Simulation summary

According to HSE06, hole-type charge carriers in TlHoSe<sub>2</sub> in #166 has a 900 K Seebeck coefficient when doped to 1e+18 carriers per cubic centimeter of 480 μV/K, a 900 K Seebeck coefficient when doped to 1e+19 carriers per cubic centimeter of 286 μV/K and a 900 K Seebeck coefficient when doped to 1e+20 carriers per cubic centimeter of 120 μV/K.

At the r2SCAN+rVV10 level, CdCl<sub>2</sub>·2H<sub>2</sub>O in #12 shows a hydrogen electric field gradient (V<sub>zz</sub>) of 3.88 ×10²¹ V/m², an EFG asymmetry parameter η at the H site of 0.14, a magnitude of e²qQ/h at the H site of 0.268 MHz, a frequency of the uppermost H NQR line of 0.210 MHz, a chlorine electric field gradient (V<sub>zz</sub>) of -5.25 ×10²¹ V/m² and an EFG asymmetry parameter η at the Cl site of 0.60.

At the r2SCAN level, TiMnAl<sub>2</sub> in #123 shows a V/N of 15.2 Å³ per atom.

According to PBEsol, ordered PbS<sub>0.25</sub>Se<sub>0.5</sub>Te<sub>0.25</sub> in #160 (biaxially strained by +3% in the (11-20) plane) has a lowest zone-center optical phonon frequency (negative if imaginary) of 29.36 1/cm.

At the r2SCAN level, the Sc/AlGaSb<sub>2</sub> (110) metal-semiconductor junction shows an interface energy E<sub>int</sub> of -2.51 J/m².

At the r2SCAN with HSE06 band edges level, V<sub>Ce</sub> in zircon-type cerium(IV) silicate shows a (0/2-) defect level above the top of the valence band of 1.20 eV, a (0/2-) defect level below the bottom of the conduction band of 1.97 eV, a (2-/4-) defect level above the top of the valence band of 1.38 eV and a (2-/4-) defect level below the bottom of the conduction band of 1.80 eV.

At the r2SCAN shifted to the HSE06 gap+SOC level, BiHfTaO<sub>6</sub> in #163 shows a static refractive index n(0) of 2.25, an electronic dielectric constant of 5.07, a RI at 589 nm of 2.34, a static electronic birefringence of 0.048, a Δn(589 nm) of 0.039 and a reciprocal dispersive power of 18.

At the r2SCAN level, Ba<sub>4</sub>AlSi<sub>3</sub> in #25 shows a Fermi-level density of states of 0.31 per eV per atom.